DFT results

At the r2SCAN+rVV10 level, Ca4Te2SeS (P2/m) shows an electron effective mass along a direction 9° from [10−1] of 0.39 m_e, an electron effective mass along the b axis of 0.42 m_e and an electron effective mass along a direction 9° from [101] of 0.43 m_e.

According to r2SCAN meta-GGA, Y5Zr3Ni16As12 (P-62m) has a DOS at E_F of 0.50 per eV per atom.

According to MGGAC, K2NaPO4 (I-4) has a calculated minimum direct energy gap of 5.463 eV.

At the DFT (PBEsol) level, TaV2N (C2/m) (remark: without LO-TO splitting) shows a highest Γ-point phonon frequency of 724 cm-1.

At the r2SCAN+rVV10 with HSE06 band edges level, P63/mmc Cd(10-10) on P63/mmc YCuO2(11-20) (remark: this method failed a lab check: a barrier's change between two metals on one substrate) shows an n-type SBH of 1.91 eV and a p-type SBH of 2.02 eV.

At the r2SCAN meta-GGA level, NaReO3 (P21/m) shows a net spin moment of 0.0 μB per atom.

According to PBEsol+DMFT, Tl2RhCl2Br4 (C2/m) has a largest persistent d-electron local moment in the paramagnet of 0.194 Bohr magnetons, a max. d-shell μ_inst of 1.249 Bohr magnetons and a quasiparticle mass renormalisation of 1.091.

According to r2SCAN+U, BaVO3 (P1) has a Pugh's ductility index (B/G) of 1.71, a longitudinal wave speed c_L of 5.98 km/s, a shear-wave speed c_s of 3.43 km/s, a Debye sound velocity v_D of 3.81 km/s, a Debye temperature of 482 K and a minimum lattice thermal conductivity of 1.3 W/m·K.

According to r2SCAN meta-GGA, Pd6BeSb2 (P-62m) has a magnitude of the Sb quadrupole coupling constant of 145 MHz and a highest Sb NQR frequency of 43.5 MHz.

According to DD-r2SCANH, ordered Mg0.75Cd0.25O (C2/m) (lattice parameters set to Mg3ZnO4 values) has a calculated band gap of 6.2 eV.

At the r2SCAN meta-GGA level, CaBiO3 (R3) (remark: signs depend on the cell's orientation) shows an electro-optic tensor element r22 of -4.83 pm/V, an electro-optic tensor element r11 of -4.56 pm/V, an electro-optic tensor element r33 of 4.32 pm/V, an electro-optic tensor element r13 of 2.24 pm/V, an electro-optic tensor element r51 of 1.49 pm/V and an electro-optic tensor element r41 of -0.20 pm/V.

At the r2SCAN meta-GGA level, Ca3SiO4Br2 (P-1) (remark: without LO-TO splitting) shows a highest Γ-point phonon frequency of 960 cm-1.

According to r2SCAN meta-GGA, a neutral Ta vacancy in LiTaCoAl (F-43m) (32-atom cell) has a mean outward relaxation of the nearest neighbours around the defect of -0.319 angstrom and a maximum host-atom displacement of 0.744 angstrom.

According to r2SCAN+rVV10 with HSE06 band edges, the cubic SiGe(110)/cubic germanium(110) heterojunction has a VBO (SiGe − Ge) of -0.454 eV and a CBO (SiGe − Ge) of -0.116 eV.

At the r2SCAN+D3(BJ) level, Ga substituting for Zn in ZnC (P63/mmc) (6.25% Ga doping) shows an a-axis lattice constant of 2.474 angstrom, a c-axis lattice parameter of 19.89 angstrom, an average distance from the dopant site to its 6 nearest neighbors of 2.523 angstrom and a ΔV_atom/V_atom of 1.477 %.

At the r2SCAN meta-GGA level, Ba2Rh4Sn3Sb (P-4m2) shows a net spin moment of 0.0 μB per atom.